compound  space group  functional  remark  result
ilmenite-type manganese metastannate  -  DFT-PBEsol  not the ground state  net moment 5.00 μB/formula unit
Na2LiTaNb2O6  P3m1  DFT-r2SCAN  -  net magnetic moment 0.00 μB per formula unit
tetragonal Al2CoNi  P4/mmm, tetragonal  revTPSS  -  magnetic moment 0.82 μB/formula unit
ZnTeO4  P2/c  DFT-r2SCAN  -  net moment per formula unit 0.00 μB